* Hf$_2$FeIr$_2$CoGa$_2$ (P$\bar{4}$m2, #115): PBEsol+SOC (remark: other calculations of this phase find no net moment) magnetic moment per formula unit 0.76 μB
* Hf$_5$NiRu$_4$ (P4/mmm, #123): r²SCAN total spin moment per formula unit 0.00 μB
* Hf$_4$CoNi (I422, #97): r²SCAN net moment 1.06 μB/formula unit
* Si$_7$P$_6$S$_2$ (Immm, #71): r²SCAN total magnetic moment per formula unit 0.00 μB
* ScRuP (Pnma, #62): r2SCAN+rVV10 net moment per formula unit 0.00 μB
* Ce4Ni3Pt (Pmm2): r²SCAN magnetic moment 4.2 μB/formula unit
* Fe8SbAs3 (I4mm): PBEsol (remark: another spin order may be lower) total magnetic moment per formula unit 13.14 μB
* orthorhombic TmFeO$_3$: r2SCAN+U (remark: in its own antiferromagnetic order; 4f moments left out) total spin moment per formula unit 0.00 μB